First-principles data

| compound | symmetry | method | result |
|---|---|---|---|
| PbB2GeO6 | R-3 | CHGNet 0.3.0 (machine-learned potential) | unit cell volume (hexagonal axes, 30 atoms) 346.0 Å³ |
| Ba7Mg26P7 (barium magnesium phosphide) | P4/mmm, tetragonal | DFT-PBEsol | volume of the unit cell (40 atoms) 1048 Å³ |
| CuZn2AlSe4 (copper zinc aluminum selenide) | I-42m, tetragonal | DFT-r2SCAN | unit cell volume (Z = 2) 354.2 Å³ |
| NiAs-type NbS | P63/mmc | rMS-RPBEl | unit-cell volume 61.81 Å³; number of atoms in the cell 4 |
| NbCr2 intermetallic | P63/mmc, hexagonal | DFT-r2SCAN | conventional cell volume (Z = 4) 164.4 Å³ |
| Hf3TiS8 (hafnium titanium sulfide) | P-4m2, tetragonal | SevenNet-l3i5 (machine-learned potential) | unit cell volume 242.9 Å³; number of atoms in the cell 12 |
| PtB3 (platinum boride) | P-6m2, hexagonal | DFT-r2SCAN | conventional cell volume 35.49 Å³; number of formula units Z 1 |
| MnCo3Fe6Ni6 intermetallic | I4mm, tetragonal | MEAM (force field) | cell volume (32 atoms) 365.8 Å³ |
| PdNi2 intermetallic | P-3m1, trigonal | MACE-MPA-0 (machine-learned potential) | cell volume V 37.89 Å³; number of formula units Z 1 |
| SrBeI4 (strontium beryllium iodide) | Pnna, orthorhombic | r2SCAN+rVV10 | unit cell volume 856.8 Å³; number of formula units Z 4 |
| CsRb3Gd4Te8 (cesium rubidium gadolinium telluride) | R-3m, rhombohedral | DFT-HSE06 | cell volume (hexagonal axes) 1867 Å³; number of formula units Z 3; volume per atom 38.89 Å³ |
| La2Ni2Ga | Immm | SevenNet-l3i5 (machine-learned potential) | volume of the conventional unit cell 206.4 Å³; number of atoms in the cell 10 |
| Rb3KPd2O4 (rubidium potassium palladium oxide) | Pmm2, orthorhombic | DFT-r2SCAN | volume of the unit cell 174.7 Å³; number of formula units Z 1 |
| SrNiSi | P4/nmm | rev-vdW-DF2 | conventional cell volume 137.4 Å³; number of atoms in the cell 6 |
| CsCo2ClF5 | Ima2, orthorhombic | DFT-r2SCAN | unit-cell volume (Z = 4) 616.7 Å³; volume per atom 17.13 Å³ |
| Ga5AlBi6 intermetallic | Cm, monoclinic | DFT-r2SCAN | volume of the conventional unit cell (24 atoms) 775.0 Å³ |